Calculated properties

r2SCAN + spin-orbit coupling gives ScAg$_{5}$F$_{8}$ (C2, no. 5) (remark: The undoped crystal's own electrons and holes change the coefficient by 10 μV/K or more up to 10¹⁹ per cm³ at 900 K, and the second set's often at heavier doping and lower temperature too. Those values, of which some even have their sign reversed, hang on the gap, and on giving electrons and holes the same relaxation time. r2SCAN usually makes a gap too narrow. HSE06 gives these bands a gap of 2.71 eV; The holes are so heavy that they may hop rather than move in bands, which the calculation assumes) an undoped conductivity σ divided by scattering time τ at 900 K of 0.0071 ×10¹⁸ per Ω m s. r2SCAN meta-GGA predicts that GaCo$_{3}$V$_{2}$ (Cmmm, no. 65) has a fractional change in magnetic moment per fractional change in volume of 1.07 and a K of 196 GPa. r2SCAN+U gives γ-WFe$_{2}$O$_{6}$ a maximum spin moment within an atomic sphere of 3.96 μ_B, a mean spin-splitting energy over the uppermost 1 eV of the occupied bands of 0.042 eV, a mean spin splitting ⟨ΔE$_{s}$⟩ of the empty bands (lowest 1 eV) of 0.030 eV and an energy of the lowest competing magnetic order relative to the lowest altermagnetic order of 0.1 meV per magnetic atom. When FeP4 (P21/c) is measured, the band gap is 0.32 eV (monoclinic, 300 K, thermal gap, twice the resistivity activation energy, resistivity vs temperature). HSE06 hybrid DFT gives α-iron tetraphosphide (P2$_{1}$/c, no. 14) a calculated minimum direct energy gap of 2.10 eV. r2SCAN meta-GGA predicts that HgEu$_{3}$O (Pm$\bar{3}$m, no. 221) has a ΔH$_{f}$ of -1.45 eV/atom. r2SCAN meta-GGA predicts that Zr2Fe3Co (R-3m) has a reflectance at 450 nm of 51 %, a reflectance at 550 nm of 57 %, a reflectance at 633 nm of 58 % and a reflectance at 650 nm of 59 %. r2SCAN meta-GGA gives TlRb$_{2}$KCl$_{6}$ (R$\bar{3}$, no. 148) a static k value of 6.9. r2SCAN meta-GGA predicts that La$_{2}$Li$_{2}$O$_{2}$TeSe (P4mm, no. 99) has a CBM effective mass of 0.66 m_e.